DFT results

| Crystal | Space group | Theory | Result | measured |
|---|---|---|---|---|
| Sc$_{5}$Mg$_{4}$Rh | P4/mmm | r2SCAN meta-GGA | μ$_{0M}$ 0.023 T; Fermi-level spin polarization 6 % | - |
| MgTiW(PO$_{4}$)$_{3}$ | Cc | r²SCAN+U | μ$_{0M}$ 0.052 T | - |
| RbWO(P$_{2}$O$_{7}$) | P2$_{1}$/c | r²SCAN+U | μ$_{0M}$ 0.065 T | - |
| Fe$_{3}$Co$_{2}$ | P4/mmm | r2SCAN meta-GGA | μ$_{0M}$ 2.47 T; Fermi-level spin polarization -21 % | Co0.4Fe0.6 (alloy): saturation magnetisation 2.43 T (film, electrodeposited with boron reducer, annealed at 200 C) |
| Tl2Mn2O7 | Fd-3m | r²SCAN+U | μ$_{0M}$ 0.57 T | saturation magnetisation 0.4 T |
| CoRe$_{2}$O$_{8}$·4H$_{2}$O | P$\bar{1}$ | r²SCAN+U+rVV10 | μ$_{0M}$ 0.14 T | - |
| Cs2TaNiSe4 | C2/c | r²SCAN+rVV10 | μ$_{0M}$ 0.045 T | - |
| Sr$_{8}$CuAg$_{2}$ | Cm | r2SCAN meta-GGA | μ$_{0M}$ 0.017 T; Fermi-level spin polarization 17 % | - |